{"compound": "monoclinic hafnium oxide", "system": "complex of a S-for-O substitution and a Hf vacancy defect", "method": "HSE06", "remark": "the host may rearrange around S_O–v_Hf(+4); S_O–v_Hf can rearrange into a lower defect", "metastable trap level Et − Ev (+4/+3) [eV]": 3.99, "metastable trap depth Ec − Et (+4/+3) [eV]": 1.70}